First-principles data

trigonal Sc2InN3 (P-3m1) | PET-OMAD-S (machine-learned potential) | volume of the conventional unit cell (6 atoms) 69.67 Å³ | volume per atom 11.61 Å³
orthorhombic Pt2SeS (Fmmm) | rev-vdW-DF2 | unit cell volume 654.8 Å³ | number of formula units Z 8 | volume per atom 20.46 Å³
Pd3TaTeSe7 (Pm) | HSE06+D3(BJ) | cell volume (12 atoms) 243.9 Å³
rhombohedral CsBiSSe (R3m) | MACE-MPA-0 (machine-learned potential) | unit cell volume (hexagonal axes) 401.6 Å³ | number of atoms in the cell 12 | volume per atom 33.47 Å³
Tm2AgGe3 (P6/mmm) | DFT-r2SCAN | unit cell volume (12 atoms) 244.2 Å³ | volume per atom 20.35 Å³
monoclinic Au4Ag3In2 (C2/m) | DFT-PBEsol | unit cell volume 318.3 Å³ | number of atoms in the cell 18
RuNi3 (Pmmn) | SevenNet-l3i5 (machine-learned potential) | volume of the conventional unit cell 92.26 Å³ | number of atoms in the cell 8 | volume per atom 11.53 Å³
tetragonal ZrGeO4 (zirconium germanate) (I41/amd) | MACE-MPA-0 (machine-learned potential) | unit cell volume 293.1 Å³ | number of atoms in the cell 24
tetragonal TbRhSi3 (I4mm) | DFT-PBE | unit-cell volume 171.3 Å³ | number of formula units Z 2 | volume per atom 17.13 Å³
Mo3Sb7 (Im-3m) | PET-OMat-S (machine-learned potential) | volume of the unit cell (Z = 4) 902.1 Å³
wurtzite cadmium sulfide | DFT-PBE | unit-cell volume 105.3 Å³ | number of atoms in the cell 4
tetragonal RbK2Br3 (I4/m) | r2SCAN+rVV10 | unit-cell volume (48 atoms) 1904 Å³ | volume per atom 39.67 Å³
Zr2Pt3S3Se7 (P3m1) | r2SCAN+D3(BJ) | unit-cell volume (Z = 1) 328.2 Å³
rhombohedral ScRh4Ga3 (R-3m) | DFT-r2SCAN | conventional cell volume (hexagonal axes) 339.6 Å³ | number of atoms in the cell 24
monoclinic La4N2S3 (C2/c) | DFT-PBEsol | volume of the conventional unit cell 820.7 Å³ | number of formula units Z 4 | volume per atom 22.80 Å³
CdSnSSe (Pmm2) | DFT (LDA) | cell volume V (Z = 2) 178.8 Å³
LiCo4Au2Cd (Pmmm) | DFT (LDA) | cell volume V (8 atoms) 105.3 Å³
cubic TiPd2Ag (Fm-3m) | DFT-PBEsol | unit cell volume (16 atoms) 244.1 Å³ | volume per atom 15.25 Å³
trigonal ordered LiBa0.5Sr0.5Bi (P-3m1) | DFT-r2SCAN | cell volume 189.0 Å³ | number of atoms in the cell 6
RbCa3FeTa3O13 (P21) | DFT-r2SCAN | unit cell volume 555.2 Å³ | number of formula units Z 2
cubic CsVAs2 (Fd-3m) | PET-OMAD-S (machine-learned potential) | cell volume V 1140 Å³ | number of formula units Z 8
hexagonal antiperovskite Ba3NBi | DFT-PBE | volume of the unit cell 355.1 Å³ | number of atoms in the cell 10
C3H5AuClN (P21/m) | PET-OMAD-S+D3(BJ) (machine-learned potential) | cell volume V (Z = 2) 250.8 Å³
tetragonal PrLaMn4Si4 (P4/mmm) | DFT-PBE | unit-cell volume 169.1 Å³ | number of atoms in the cell 10 | volume per atom 16.91 Å³
orthorhombic ZnGaSnBi3 (Imm2) | r2SCAN+D3(BJ) | unit cell volume 399.7 Å³ | number of formula units Z 2
tetragonal Pb2MgNSb (P4/mmm) | SCAN | unit-cell volume 113.1 Å³ | number of atoms in the cell 5
Sr2Rh3Zn (R-3m) | DFT-r2SCAN | unit cell volume (hexagonal axes, 18 atoms) 343.3 Å³
Sc2GaP (Cmcm) | DFT-PBEsol | unit cell volume 300.4 Å³ | number of atoms in the cell 16 | volume per atom 18.77 Å³
tetragonal CsCdP (P4/nmm) | DFT-PBE | cell volume V 187.7 Å³ | number of atoms in the cell 6
tetragonal CdSnGe2As4 (I-4) | DFT-HSE06 | unit cell volume 429.7 Å³ | number of formula units Z 2
wurtzite aluminum antimonide | PET-OMat-S (machine-learned potential) | unit cell volume (Z = 2) 120.9 Å³
orthorhombic Sr2Bi3O6 (Imm2) | DFT-HSE06 | volume of the unit cell 821.9 Å³ | number of atoms in the cell 44